{"compound": "ZnMoTeO₆", "space_group": "P2₁2₁2", "method": "derived from HSE06, and from the study of self-trapping (r2SCAN+rVV10, with the carrier's self-interaction removed), with any spin-orbit correction", "computed separation of the self-trapped hole level from the CBM (any SOC correction included in the gap) [eV]": 2.81}
{"compound": "α-SrSiO₃", "method": "derived from HSE06, and from the study of self-trapping (r2SCAN, with the carrier's self-interaction removed), with any spin-orbit correction", "computed separation of the self-trapped hole level from the CBM (any SOC correction included in the gap) [eV]": 4.04}